DFT results

Formula	Symmetry	Method	Result
orthorhombic SeOF9As	Pnma, No. 62	r2SCAN+rVV10	unit cell volume (Z = 4) 637.0 Å³; volume per atom 13.27 Å³
tetragonal Ti3PdLa2O10	I-4m2, No. 119	PBEsol	unit cell volume (32 atoms) 382.3 Å³
CsGa5S8	C2/m	r2SCAN	cell volume V (Z = 2) 654.3 Å³
monoclinic In3AlZn2Si2N8	C2, No. 5	HSE06	unit-cell volume 386.4 Å³; number of formula units Z 2; volume per atom 12.08 Å³
Y2BiO5	P21/c	r2SCAN	cell volume V 438.7 Å³; number of atoms in the cell 32
tetragonal CuCaTeF	P4/nmm, No. 129	HISS+SOC	conventional cell volume 152.8 Å³; number of atoms in the cell 8
rhombohedral Ag15Sr2Na2	R-3m, No. 166	PBEsol	volume of the conventional unit cell (hexagonal axes) 1131 Å³; number of formula units Z 3
Ga2Se3	C2/m	r2SCAN+D3(BJ)	unit cell volume (Z = 4) 501.4 Å³; volume per atom 25.07 Å³
monoclinic Co4Mn2PdNiO8	C2/m, No. 12	MACE-MPA-0 (machine-learned potential)	cell volume 349.8 Å³; number of formula units Z 2
BaAgO2	P4/mmm	r2SCANh	unit cell volume 66.56 Å³; number of formula units Z 1
C7H5BrO3	P-1	r2SCAN+rVV10	cell volume 348.8 Å³; number of formula units Z 2
rhombohedral Ga2ZnCuSc4	R-3m, No. 166	PBEsol	unit cell volume (hexagonal axes) 426.1 Å³; number of atoms in the cell 24